Calculated properties

Ca5Ta4O15 (P-3c1), evaluated at temperature T = 600 K by r²SCAN -> percentage ratio of third-order to harmonic forces under classical thermal sampling 20, four-phonon share of heat-carrying phonon scattering in per cent 14, 100 × κC/(κP + κC) 48
CdHg4S4Se (R3m) by PBEsol -> formation energy from the elements -0.27 eV per atom
La2MnRhSi4 (Amm2) by r²SCAN -> La-5d N(EF) per eV per La atom 0.48, La-4f N(EF) per eV per La atom 0.094, Mn-3d N(EF) per eV per Mn atom 0.52, Rh-4d N(EF) per eV per Rh atom 0.53, Si-3p N(EF) per eV per Si atom 0.21
Zn3AsTe2 (P63mc), (21-30) surface plane by r2SCAN+rVV10 -> E_surf 0.37 J/m²
Na2LiCoH6 (P-3m1) by MACE-MPA-0 (machine-learned potential) -> volume per atom 10.5 Å^3/atom
Sc2MgAu4Al (R-3m) by r²SCAN -> bulk modulus 116 GPa
CrTiVS4 (Cm) by r2SCAN shifted to the HSE06 gap -> computed offset of the absorption onset above the band gap 0.24 eV, threshold energy for direct absorption of 10 per micrometer 1.56 eV, photovoltaic efficiency limit of a 0.5 μm film from direct optical transitions 25.4 %
Fe6Pd12Pt (R-3) by r²SCAN -> formation energy from the elements -0.12 eV per atom
antiperovskite Ca3SnO (Pm-3m), Er on Ca's site by r2SCAN with HSE06 band edges (remark: 4f levels left out) -> charge-state transition level (1+/0) referenced to the VBM 0.37 eV, charge-state transition level (1+/0) under the CBM 0.00 eV
Ti4NbCN4 (R3m) by r²SCAN -> density of states N(E) averaged over approximately EF ± 0.4 eV 0.373 states/eV per atom
LiY2Cu2 (P4/mbm) by r²SCAN -> mass per unit volume 4.854 g cm⁻³, mean NN distance 2.813 Å, unit-cell parameter a 7.652 Å, c-axis lattice parameter 3.644 Å, average distance from the Li site to its 14 nearest neighbors 3.319 Å
La4Mg (I4/mmm) by r²SCAN -> ωp 3.02 eV, Fermi-surface rms average of vF 3.75 ×10⁵ m/s, ρ·λ 21.6 ×10⁻¹⁶ Ω m², min. plasma freq. 2.28 eV, plasma frequency along the direction where it is highest 3.33 eV, product of resistivity and electron mean free path along the most favourable axis 18.2 ×10⁻¹⁶ Ω m²
CrBr3 (chromium(III) bromide) (R-3) by r2SCAN+U+rVV10 -> basal-plane hole effective mass 5.2 mₑ, mh* along c 5.1 mₑ
MnPd9Ag2 (P4/mmm) by r²SCAN -> ωp 5.41 eV, Fermi-surface rms average of vF 4.42 ×10⁵ m/s, ρ·λ 9.47 ×10⁻¹⁶ Ω m², min. plasma freq. 5.24 eV, plasma frequency along the direction where it is highest 5.50 eV, product of resistivity and electron mean free path along the most favourable axis 9.43 ×10⁻¹⁶ Ω m²
Cs3Au2I (P4/mmm) by MS-PBEl -> volume per atom 48.0 Å^3/atom
Sr2ZnSbP (P21/m), at 600 K by r2SCAN+rVV10 -> lattice thermal conductivity along the a axis within a single 100 nm grain 0.61 W/m-K, lattice thermal conductivity κL of an individual 100 nm crystallite along the b axis 1.5 W/m-K, single-grain lattice thermal conductivity κl (c axis, 100 nm grain) 0.58 W/m-K
Ag2TeI6 (P-31m) by MACE-MPA-0+D3(BJ) (machine-learned potential) (remark: without LO-TO splitting) -> ω_max(Γ) 152 cm-1
Li2CN2 (lithium carbodiimide) (I4/mmm), positive charge carriers (holes) by r2SCAN+SOC -> (S²σ/τ)_max at room temperature 15 ×10¹⁰ W/(m K² s), (S²σ/τ)_max at T = 600 K 38 ×10¹⁰ W/(m K² s), (S²σ/τ)_max at T = 900 K 62 ×10¹⁰ W/(m K² s)
C15 YFe2 by r²SCAN -> magnetic moment 1.22 μB per atom; vs observed: saturation moment per atom 0.967 μB (cubic, magnetization)
Ca2PbHfO6 (P21/c) by PBEsol -> volume per atom 13.0 Å^3/atom
PtS (platinum monosulfide) (P42/m), (001) in-plane biaxial strain of +1.5%, no out-of-plane cell relaxation by HSE06 -> frequency of the lowest Γ-point optical mode (negative values denote imaginary frequencies) 83.82 cm-1
Y2NiTe (Cmcm) by r²SCAN -> interband ε2 averaged over 800–2500 nm 16
VRhZn (P4/nmm), (001) surface plane, Zn-terminated, with Rh beneath by r²SCAN -> Δz of surface Zn (positive away from the slab center) -0.04 Å
Ti2Ag (I4/mmm), evaluated at temperature T = 600 K by r²SCAN -> median speed of the phonons responsible for heat conduction along the easiest heat-flow direction 2.1 km s⁻¹, median heat-carrier lifetime in the most thermally conductive direction 1.7 ps
KEuSiS4 (P21) by rVV10 -> magnetic moment 0.86 μB per atom
C18H14N4O6Zn (P-1) by r2SCAN+rVV10 -> formation energy from the elements -0.23 eV per atom
Zr3Fe (P4/mmm), (110) surface, 4.5 Å film by LDA -> workfunction 4.08 eV
KPdAlF6 (P312) by r²SCAN -> formation energy from the elements -2.88 eV per atom
Mg3ZnGa2P2N8 (P1) by HSE06 -> mass per unit volume 4.314 g cm⁻³, mean NN distance 1.777 Å, unit-cell parameter a 5.080 Å, lattice parameter b 5.597 Å, c-axis lattice parameter 6.115 Å, mean Mg–neighbor distance (4 nearest neighbors) 2.055 Å
VMoO5 (vanadyl molybdate) (Cm) by HSE06 -> computed minimum direct band gap 2.46 eV; vs observed: VMoO5 (P4/n): optical gap 0.9 eV (direct allowed plot, lower of two edges, photoacoustic spectroscopy)
Bi2SnSe4 (R-3m), neutral V_Bi, Bi-rich limit by r2SCAN+rVV10 -> formation enthalpy 2.42 eV
GaPSe4 (C2221) by r2SCAN+rVV10 -> energy above the ground-state hull 51 meV atom⁻¹, cohesive energy per atom 3.19 eV per atom, mass per unit volume 4.51 g cm⁻³